Calculated properties

Within HSE06, monoclinic Ag₂ZnSiO₄ (space group Pc) (remark: without LO-TO splitting) is found to have a highest phonon wavenumber at q = 0 (without LO–TO splitting) of 932 1/cm. Ti6AuGa5 (space group Immm) was studied in PET-MAD-S 1.6 (machine-learned potential) (remark: without LO-TO splitting), where its highest phonon wavenumber at q = 0 (without LO–TO splitting) equals 281 1/cm. Within PET-MAD-S 1.6 (machine-learned potential), hexagonal scandium niobium carbide ScNbC₂ (space group P6₃/mmc) (remark: without LO-TO splitting) is found to have a highest phonon wavenumber at q = 0 (without LO–TO splitting) of 626 1/cm. monoclinic gold aluminum sulfide AuAlS₂ (space group C2/c) (-1.5% equibiaxial strain in (001)) was studied in PBEsol (remark: without LO-TO splitting), where its highest phonon wavenumber at q = 0 (without LO–TO splitting) equals 456 1/cm. gamma-Fe₂WO₆ was studied in r2SCAN+U (remark: without LO-TO splitting), where its highest phonon wavenumber at q = 0 (without LO–TO splitting) equals 848 1/cm. Within PET-OMat-S (machine-learned potential), trigonal rubidium sodium lead antimonide RbNaPb₂Sb₂ (space group P3m1) (remark: without LO-TO splitting) is found to have a highest phonon wavenumber at q = 0 (without LO–TO splitting) of 145 1/cm. Within MACE-MPA-0 (machine-learned potential), monoclinic cesium cadmium zinc silicide Cs₄CdZnSi₂ (space group C2/m) (remark: without LO-TO splitting) is found to have a highest phonon wavenumber at q = 0 (without LO–TO splitting) of 301 1/cm. trigonal Fe₃B₇O₁₃Cl boracite was studied in r2SCAN+U (remark: without LO-TO splitting), where its highest phonon wavenumber at q = 0 (without LO–TO splitting) equals 1370 1/cm. Within MACE-MPA-0 (machine-learned potential), cubic magnesium gold arsenide Mg₂AuAs (space group Fm-3m) (remark: without LO-TO splitting) is found to have a highest phonon wavenumber at q = 0 (without LO–TO splitting) of 203 1/cm. tetragonal spinel copper manganite was studied in r2SCAN+U (remark: has imaginary modes; without LO-TO splitting), where its highest phonon wavenumber at q = 0 (without LO–TO splitting) equals 610 1/cm. Within r²SCAN, spinel MgV2O4 (space group Fd-3m) (+3% biaxial strain in the (001) plane, other dimensions held) (remark: not the ground state; doubtful: the result may have an error that comes from the set-up or the analysis; without LO-TO splitting) is found to have a highest phonon wavenumber at q = 0 (without LO–TO splitting) of 636 1/cm. B2 PdAl (space group Pm-3m) (under +2.25% shear between [110] and [001]) was studied in MEAM (force field) (remark: without LO-TO splitting), where its highest phonon wavenumber at q = 0 (without LO–TO splitting) equals 271 1/cm.